Computed values

r2SCAN predicts that FeNi2Zn in I4/mmm has a unit-cell volume (8 atoms) of 91.60 Å³.
GFN1-xTB (tight binding) predicts that NaCl-type GaN has a conventional cell volume (Z = 4) of 87.81 Å³.
r2SCAN+rVV10 predicts that C18H10BF2N3 in P-1 has a cell volume V (68 atoms) of 650.8 Å³.
r2SCAN predicts that IrPt3Sb8 in R-3 has a volume of the conventional unit cell (hexagonal axes, Z = 3) of 819.4 Å³.